LiPHF5 (P-1), gap: G0W0
functional: the Bethe-Salpeter equation (on r2SCAN's bands)
BSE binding energy of the lowest singlet exciton: 3.119 eV
energy offset ΔE of the lowest optically bright exciton from the lowest singlet state: 0.000 meV
energy spacing from the lowest singlet exciton (S_1) to the first nondark one: 0.000 meV
total oscillator strength of the first bright excitonic transition: 2.86 per nm³
oscillator strength f of the lowest-energy bright exciton, maximized over light polarization: 8.6 per nm³
exciton singlet–triplet splitting: 1126.8 meV

AgTiOF3 (Pc)
functional: the Bethe-Salpeter equation (on r2SCAN's bands)
BSE binding energy of the lowest singlet exciton: 0.978 eV
energy offset ΔE of the lowest optically bright exciton from the lowest singlet state: 0.000 meV
total oscillator strength of the first bright excitonic transition: 0.26 per nm³
oscillator strength f of the lowest-energy bright exciton, maximized over light polarization: 0.8 per nm³
exciton singlet–triplet splitting: 40.4 meV

Y4O5S (P-3m1)
functional: the Bethe-Salpeter equation (on r2SCAN's bands)
BSE binding energy of the lowest singlet exciton: 0.457 eV
energy offset ΔE of the lowest optically bright exciton from the lowest singlet state: 0.000 meV
total oscillator strength of the first bright excitonic transition: 0.22 per nm³
oscillator strength f of the lowest-energy bright exciton, maximized over light polarization: 0.3 per nm³
exciton singlet–triplet splitting: 48.6 meV

PdBrF (P21)
functional: the Bethe-Salpeter equation (on r2SCAN's bands)
BSE binding energy of the lowest singlet exciton: 0.658 eV
exciton singlet–triplet splitting: 395.3 meV

BaSnBr2F2 (P4mm)
functional: the Bethe-Salpeter equation (on r2SCAN's bands)
BSE binding energy of the lowest singlet exciton: 0.346 eV
energy offset ΔE of the lowest optically bright exciton from the lowest singlet state: 0.000 meV
total oscillator strength of the first bright excitonic transition: 0.48 per nm³
oscillator strength f of the lowest-energy bright exciton, maximized over light polarization: 1.4 per nm³
exciton singlet–triplet splitting: 344.7 meV

KBH4 (F-43m)
functional: the Bethe-Salpeter equation (on r2SCAN's bands)
BSE binding energy of the lowest singlet exciton: 1.679 eV
energy offset ΔE of the lowest optically bright exciton from the lowest singlet state: 0.000 meV
total oscillator strength of the first bright excitonic transition: 13.44 per nm³
oscillator strength f of the lowest-energy bright exciton, maximized over light polarization: 13.4 per nm³

CeSiO4 (I41/amd)
functional: the Bethe-Salpeter equation (on r2SCAN's bands)
BSE binding energy of the lowest singlet exciton: 0.800 eV
energy offset ΔE of the lowest optically bright exciton from the lowest singlet state: 0.000 meV
energy spacing from the lowest singlet exciton (S_1) to the first nondark one: 0.000 meV
total oscillator strength of the first bright excitonic transition: 1.35 per nm³
oscillator strength f of the lowest-energy bright exciton, maximized over light polarization: 2.0 per nm³
exciton singlet–triplet splitting: 60.5 meV

BrCl (P3121)
functional: the Bethe-Salpeter equation (on r2SCAN's bands)
BSE binding energy of the lowest singlet exciton: 0.873 eV
energy offset ΔE of the lowest optically bright exciton from the lowest singlet state: 0.000 meV
total oscillator strength of the first bright excitonic transition: 1.86 per nm³
oscillator strength f of the lowest-energy bright exciton, maximized over light polarization: 5.6 per nm³
exciton singlet–triplet splitting: 440.8 meV

Na2WO4 (C2/c), gap: G0W0
functional: the Bethe-Salpeter equation (on r2SCAN's bands)
BSE binding energy of the lowest singlet exciton: 1.998 eV
energy offset ΔE of the lowest optically bright exciton from the lowest singlet state: 371 meV
energy spacing from the lowest singlet exciton (S_1) to the first nondark one: 46 meV
total oscillator strength of the first bright excitonic transition: 0.29 per nm³
oscillator strength f of the lowest-energy bright exciton, maximized over light polarization: 0.9 per nm³
exciton singlet–triplet splitting: 571.5 meV

Cs2RbKCl4 (P4/mmm)
functional: the Bethe-Salpeter equation (on r2SCAN's bands)
BSE binding energy of the lowest singlet exciton: 0.840 eV
energy offset ΔE of the lowest optically bright exciton from the lowest singlet state: 33 meV
energy spacing from the lowest singlet exciton (S_1) to the first nondark one: 33 meV
exciton singlet–triplet splitting: 152.0 meV

RbTaB6O12 (R-3c), gap: G0W0
functional: the Bethe-Salpeter equation (on r2SCAN's bands)
BSE binding energy of the lowest singlet exciton: 2.027 eV
energy offset ΔE of the lowest optically bright exciton from the lowest singlet state: 0.000 meV
energy spacing from the lowest singlet exciton (S_1) to the first nondark one: 0.000 meV
total oscillator strength of the first bright excitonic transition: 0.16 per nm³
oscillator strength f of the lowest-energy bright exciton, maximized over light polarization: 0.2 per nm³
exciton singlet–triplet splitting: 316.3 meV

W2O5Cl2 (C2/m), gap: HSE06
functional: the Bethe-Salpeter equation (on r2SCAN's bands)
BSE binding energy of the lowest singlet exciton: 0.784 eV
energy offset ΔE of the lowest optically bright exciton from the lowest singlet state: 422 meV
total oscillator strength of the first bright excitonic transition: 0.43 per nm³
exciton singlet–triplet splitting: 229.5 meV